DFT results

compound; space group; theory; static index of refraction (electronic only); high-frequency dielectric constant; n(589 nm); Δn (long-wavelength limit); 589 nm birefringence; Abbe number V_d
CaGe4O9; C2; r2SCAN shifted to the HSE06 gap; 1.77; 3.12; 1.79; 0.021; 0.022; 52
monoclinic CaYF5; C2/c, no. 15; r2SCAN shifted to the HSE06 gap; 1.52; 2.32; 1.53; 0.028; 0.029; 100